| compound | symmetry | theory | remark | result |
|---|---|---|---|---|
| VNbO4 | C2/c | r2SCAN+D3(BJ)-ATM | - | unit cell volume 240.1 Å³; number of formula units Z 4; volume per atom 10.00 Å³ |
| cadmium gallate | P-42m, #111 | GFN1-xTB (tight binding) | - | unit cell volume (Z = 1) 104.4 Å³ |
| Mn3PrC2 | P6/mmm, #191 | DFT (PBE) | doubtful | unit cell volume (6 atoms) 64.61 Å³ |
| LuGa3O6 | P21/c | r2SCAN meta-GGA | - | unit cell volume (Z = 4) 466.4 Å³ |